Simulation summary

Calculations on GaSbO4 in P21212 with r2SCAN+rVV10 yield a magnetic moment per formula unit of 0.00 μB.